| Formula | Symmetry | Theory | Result |
|---|---|---|---|
| SrYIn2 | P4/mmm | r²SCAN | plasma frequency 4.62 eV; rms Fermi velocity 6.61 ×10⁵ m/s; resistivity times mean free path 16.4 ×10⁻¹⁶ Ω m²; lowest plasma frequency 4.58 eV; highest plasma frequency 4.63 eV; resistivity times mean free path along best axis 15.9 ×10⁻¹⁶ Ω m² |
| Nb3Mo3Si2 | R32 | r²SCAN | plasma frequency 3.18 eV; rms Fermi velocity 4.11 ×10⁵ m/s; resistivity times mean free path 20.7 ×10⁻¹⁶ Ω m²; lowest plasma frequency 3.17 eV; highest plasma frequency 3.21 eV; resistivity times mean free path along best axis 20.4 ×10⁻¹⁶ Ω m² |
| LaYFe2Si4 | Pm | r²SCAN | plasma frequency 2.02 eV; rms Fermi velocity 2.63 ×10⁵ m/s; resistivity times mean free path 34.2 ×10⁻¹⁶ Ω m²; lowest plasma frequency 1.64 eV; highest plasma frequency 2.38 eV; resistivity times mean free path along best axis 24.7 ×10⁻¹⁶ Ω m² |
| Sc3GaO | C2/m | r²SCAN | plasma frequency 2.34 eV; rms Fermi velocity 2.82 ×10⁵ m/s; resistivity times mean free path 27.2 ×10⁻¹⁶ Ω m²; lowest plasma frequency 1.74 eV; highest plasma frequency 2.96 eV; resistivity times mean free path along best axis 19.2 ×10⁻¹⁶ Ω m² |
| LaCo2Zn | R3m | r²SCAN | plasma frequency 3.55 eV; rms Fermi velocity 4.09 ×10⁵ m/s; resistivity times mean free path 17.7 ×10⁻¹⁶ Ω m²; lowest plasma frequency 2.71 eV; highest plasma frequency 3.90 eV; resistivity times mean free path along best axis 15.0 ×10⁻¹⁶ Ω m² |
| Mg3WN3 | Cmcm | r²SCAN | plasma frequency 2.60 eV; rms Fermi velocity 9.23 ×10⁵ m/s; resistivity times mean free path 70.2 ×10⁻¹⁶ Ω m²; lowest plasma frequency 0.38 eV; highest plasma frequency 4.47 eV; resistivity times mean free path along best axis 23.9 ×10⁻¹⁶ Ω m² |
| ScCo4Si2 | P42/mnm | r²SCAN | plasma frequency 2.97 eV; rms Fermi velocity 2.56 ×10⁵ m/s; resistivity times mean free path 17.4 ×10⁻¹⁶ Ω m²; lowest plasma frequency 2.70 eV; highest plasma frequency 3.44 eV; resistivity times mean free path along best axis 13.7 ×10⁻¹⁶ Ω m² |
| Y2NiRh3Ge4 | P-4m2 | r²SCAN | plasma frequency 4.28 eV; rms Fermi velocity 4.76 ×10⁵ m/s; resistivity times mean free path 13.5 ×10⁻¹⁶ Ω m²; lowest plasma frequency 2.99 eV; highest plasma frequency 4.80 eV; resistivity times mean free path along best axis 10.9 ×10⁻¹⁶ Ω m² |
| Hf2AuAl3 | Fmmm | r²SCAN | plasma frequency 2.62 eV; rms Fermi velocity 4.09 ×10⁵ m/s; resistivity times mean free path 31.7 ×10⁻¹⁶ Ω m²; lowest plasma frequency 2.19 eV; highest plasma frequency 3.24 eV; resistivity times mean free path along best axis 21.4 ×10⁻¹⁶ Ω m² |
| NbCoPt2 | Pmmn | r²SCAN | plasma frequency 3.07 eV; rms Fermi velocity 3.50 ×10⁵ m/s; resistivity times mean free path 19.6 ×10⁻¹⁶ Ω m²; lowest plasma frequency 2.60 eV; highest plasma frequency 3.30 eV; resistivity times mean free path along best axis 17.6 ×10⁻¹⁶ Ω m² |
| Sc4PTe2Se | P2/m | r²SCAN | plasma frequency 2.96 eV; rms Fermi velocity 3.95 ×10⁵ m/s; resistivity times mean free path 23.5 ×10⁻¹⁶ Ω m²; lowest plasma frequency 2.01 eV; highest plasma frequency 3.34 eV; resistivity times mean free path along best axis 18.5 ×10⁻¹⁶ Ω m² |
| NiPt | P-1 | r²SCAN | plasma frequency 4.59 eV; rms Fermi velocity 3.46 ×10⁵ m/s; resistivity times mean free path 10.5 ×10⁻¹⁶ Ω m²; lowest plasma frequency 4.11 eV; highest plasma frequency 5.04 eV; resistivity times mean free path along best axis 8.55 ×10⁻¹⁶ Ω m² |
| HfNbMo14 | Cmmm | r²SCAN | plasma frequency 7.00 eV; rms Fermi velocity 7.85 ×10⁵ m/s; resistivity times mean free path 8.45 ×10⁻¹⁶ Ω m²; lowest plasma frequency 6.58 eV; highest plasma frequency 7.27 eV; resistivity times mean free path along best axis 7.79 ×10⁻¹⁶ Ω m² |
| La2Cr2Ge2N | C2/m | r²SCAN | plasma frequency 1.61 eV; rms Fermi velocity 2.81 ×10⁵ m/s; resistivity times mean free path 55.3 ×10⁻¹⁶ Ω m²; lowest plasma frequency 0.79 eV; highest plasma frequency 2.51 eV; resistivity times mean free path along best axis 23.1 ×10⁻¹⁶ Ω m² |
| MgMn4Rh5 | P4/mmm | r²SCAN | plasma frequency 4.18 eV; rms Fermi velocity 3.73 ×10⁵ m/s; resistivity times mean free path 12.6 ×10⁻¹⁶ Ω m²; lowest plasma frequency 1.70 eV; highest plasma frequency 4.97 eV; resistivity times mean free path along best axis 8.91 ×10⁻¹⁶ Ω m² |
| La2RhPd3Sb4 | P-4m2 | r²SCAN | plasma frequency 3.59 eV; rms Fermi velocity 5.17 ×10⁵ m/s; resistivity times mean free path 20.8 ×10⁻¹⁶ Ω m²; lowest plasma frequency 2.78 eV; highest plasma frequency 3.94 eV; resistivity times mean free path along best axis 17.1 ×10⁻¹⁶ Ω m² |
| Sc2Fe3Cu | P63/mmc | r²SCAN | plasma frequency 3.12 eV; rms Fermi velocity 2.95 ×10⁵ m/s; resistivity times mean free path 18.0 ×10⁻¹⁶ Ω m²; lowest plasma frequency 3.05 eV; highest plasma frequency 3.25 eV; resistivity times mean free path along best axis 17.1 ×10⁻¹⁶ Ω m² |
| Hf2Nb4In3C3 | C2/c | r²SCAN | plasma frequency 3.00 eV; rms Fermi velocity 4.16 ×10⁵ m/s; resistivity times mean free path 25.1 ×10⁻¹⁶ Ω m²; lowest plasma frequency 2.13 eV; highest plasma frequency 3.36 eV; resistivity times mean free path along best axis 20.7 ×10⁻¹⁶ Ω m² |
| BaPdSn | P21/c | r²SCAN | plasma frequency 1.97 eV; rms Fermi velocity 4.45 ×10⁵ m/s; resistivity times mean free path 59.1 ×10⁻¹⁶ Ω m²; lowest plasma frequency 1.66 eV; highest plasma frequency 2.47 eV; resistivity times mean free path along best axis 41.0 ×10⁻¹⁶ Ω m² |
| Ba2In6Ge3 | P-62m | r²SCAN | plasma frequency 3.41 eV; rms Fermi velocity 5.15 ×10⁵ m/s; resistivity times mean free path 24.7 ×10⁻¹⁶ Ω m²; lowest plasma frequency 3.40 eV; highest plasma frequency 3.45 eV; resistivity times mean free path along best axis 23.4 ×10⁻¹⁶ Ω m² |
| La4InAl3 | R-3m | r²SCAN | plasma frequency 3.12 eV; rms Fermi velocity 5.84 ×10⁵ m/s; resistivity times mean free path 34.2 ×10⁻¹⁶ Ω m²; lowest plasma frequency 2.96 eV; highest plasma frequency 3.20 eV; resistivity times mean free path along best axis 32.9 ×10⁻¹⁶ Ω m² |
| LaInAl | Pnma | r²SCAN | plasma frequency 2.68 eV; rms Fermi velocity 3.93 ×10⁵ m/s; resistivity times mean free path 28.4 ×10⁻¹⁶ Ω m²; lowest plasma frequency 2.63 eV; highest plasma frequency 2.76 eV; resistivity times mean free path along best axis 27.2 ×10⁻¹⁶ Ω m² |
| YScNi10 | Pmmm | r²SCAN | plasma frequency 4.19 eV; rms Fermi velocity 3.46 ×10⁵ m/s; resistivity times mean free path 11.2 ×10⁻¹⁶ Ω m²; lowest plasma frequency 3.95 eV; highest plasma frequency 4.58 eV; resistivity times mean free path along best axis 8.99 ×10⁻¹⁶ Ω m² |
| V6RhIr | Pm-3 | r²SCAN | plasma frequency 3.88 eV; rms Fermi velocity 4.14 ×10⁵ m/s; resistivity times mean free path 13.8 ×10⁻¹⁶ Ω m² |
| TaMn5Al4 | P4/mmm | r²SCAN | plasma frequency 2.78 eV; rms Fermi velocity 3.28 ×10⁵ m/s; resistivity times mean free path 23.1 ×10⁻¹⁶ Ω m²; lowest plasma frequency 2.08 eV; highest plasma frequency 3.07 eV; resistivity times mean free path along best axis 18.9 ×10⁻¹⁶ Ω m² |
| Pd5AgGa3 | P63/mcm | r²SCAN | plasma frequency 5.16 eV; rms Fermi velocity 6.78 ×10⁵ m/s; resistivity times mean free path 13.4 ×10⁻¹⁶ Ω m²; lowest plasma frequency 4.78 eV; highest plasma frequency 5.34 eV; resistivity times mean free path along best axis 12.9 ×10⁻¹⁶ Ω m² |
| V2InC | P63/mmc | r²SCAN | plasma frequency 3.63 eV; rms Fermi velocity 3.37 ×10⁵ m/s; resistivity times mean free path 13.4 ×10⁻¹⁶ Ω m²; lowest plasma frequency 2.96 eV; highest plasma frequency 3.92 eV; resistivity times mean free path along best axis 11.9 ×10⁻¹⁶ Ω m² |
| Ni4GaGe3 | Cm | r²SCAN | plasma frequency 4.96 eV; rms Fermi velocity 5.35 ×10⁵ m/s; resistivity times mean free path 11.4 ×10⁻¹⁶ Ω m²; lowest plasma frequency 3.75 eV; highest plasma frequency 6.41 eV; resistivity times mean free path along best axis 7.85 ×10⁻¹⁶ Ω m² |
| Y3HfRu4 | P4/mmm | r²SCAN | plasma frequency 5.81 eV; rms Fermi velocity 6.91 ×10⁵ m/s; resistivity times mean free path 10.4 ×10⁻¹⁶ Ω m²; lowest plasma frequency 5.08 eV; highest plasma frequency 6.15 eV; resistivity times mean free path along best axis 9.40 ×10⁻¹⁶ Ω m² |
| La4CTe2S | P2/m | r2SCAN+rVV10 | plasma frequency 2.38 eV; rms Fermi velocity 3.98 ×10⁵ m/s; resistivity times mean free path 37.8 ×10⁻¹⁶ Ω m²; lowest plasma frequency 1.64 eV; highest plasma frequency 2.89 eV; resistivity times mean free path along best axis 25.5 ×10⁻¹⁶ Ω m² |
| BaNiIrSi2 | I-4m2 | r²SCAN | plasma frequency 3.55 eV; rms Fermi velocity 4.48 ×10⁵ m/s; resistivity times mean free path 18.7 ×10⁻¹⁶ Ω m²; lowest plasma frequency 1.89 eV; highest plasma frequency 4.13 eV; resistivity times mean free path along best axis 13.9 ×10⁻¹⁶ Ω m² |
| Sc3CS2 | C2/m | r²SCAN | plasma frequency 3.94 eV; rms Fermi velocity 5.58 ×10⁵ m/s; resistivity times mean free path 18.3 ×10⁻¹⁶ Ω m²; lowest plasma frequency 3.35 eV; highest plasma frequency 4.26 eV; resistivity times mean free path along best axis 16.1 ×10⁻¹⁶ Ω m² |